Computed values

Task: estimate the r²SCAN+rVV10 result for Sr3TeS2 (space group P-3m1) (at 300 K).
Answer: median free path (heat carriers) 26 nm, median speed (heat carriers) 2.1 km/s and median lifetime (heat carriers) 12 ps

Q: What does r²SCAN+U+rVV10 give for triclinic Fe$_{5}$(TeO$_{3}$)$_{6}$Cl$_{2}$ (space group #1)?
A: The other spins edge below the valence band top is 0.89 eV and the other spins edge above the conduction band bottom is 0.26 eV.